{"formula": "CoNi2", "sg": "Immm", "xc": "r²SCAN", "magnitude of the Ni quadrupole coupling constant [MHz]": 0.658, "highest-frequency Ni NQR line [MHz]": 0.333}
{"formula": "TaS2Br", "sg": "Cmcm", "xc": "r2SCAN+rVV10", "magnitude of the S quadrupole coupling constant [MHz]": 5.26, "highest-frequency S NQR line [MHz]": 2.82, "electric field gradient V_zz at Br [×10²¹ V/m²]": -30.0, "asymmetry parameter of the electric field gradient at Br": 0.30, "magnitude of the Br quadrupole coupling constant [MHz]": 224, "highest-frequency Br NQR line [MHz]": 114}
{"formula": "NbVPt4", "sg": "Pmmm", "xc": "r²SCAN", "magnitude of the V quadrupole coupling constant [MHz]": 3.36, "highest-frequency V NQR line [MHz]": 0.687}
{"formula": "HfCo4Al8", "sg": "I4/mmm", "xc": "r²SCAN", "magnitude of the Co quadrupole coupling constant [MHz]": 26.3, "highest-frequency Co NQR line [MHz]": 5.15}